Simulation summary

The (010) surface plane of phosphorus pentabromide (space group Pbcm) was studied in HSE06, with the vacuum from r2SCAN+rVV10, where its surface ionisation energy by HSE06 equals 6.76 eV and its surface electron affinity by HSE06 at the most stable face equals 3.82 eV.